Simulation summary

1. AgNb4S8 in R3m: r²SCAN+rVV10 stiffness coefficient c11 180 GPa, stiffness coefficient c12 53.7 GPa, stiffness coefficient c13 15.3 GPa, stiffness coefficient c33 66.7 GPa, stiffness coefficient c44 14.6 GPa, stiffness coefficient c14 3.4 GPa